Computed values

Compound; Symmetry; Theory; Result
trigonal Bi2STeCl2; P3m1; r2SCAN+D3(BJ); unit-cell volume (6 atoms) 183.3 Å³
orthorhombic Al2GaZr; Fmmm; DFT-PBEsol; "unit cell volume 275.4 Å³; number of atoms in the cell 16; volume per atom 17.21 Å³"
monoclinic TaHfSi2O8; C2/m; PBE+D3(BJ); "volume of the unit cell 298.1 Å³; number of formula units Z 2"
hexagonal Ni4YB; P6/mmm; DFT-PBEsol; "unit-cell volume 143.7 Å³; number of atoms in the cell 12"
rhombohedral VCs6F12; R-3; DFT (r2SCAN); "unit cell volume (hexagonal axes, 57 atoms) 1612 Å³; volume per atom 28.28 Å³"
rhombohedral Pa2Cr2O11; R-3m; DFT (r2SCAN); "volume of the conventional unit cell (hexagonal axes) 874.4 Å³; number of atoms in the cell 45"
tetragonal Ru11Hf5B4; P4/m; DFT (r2SCAN); "cell volume 272.4 Å³; number of atoms in the cell 20"
orthorhombic CuBa2O3; Immm; PET-OMAD-S (machine-learned potential); "cell volume 200.3 Å³; number of formula units Z 2"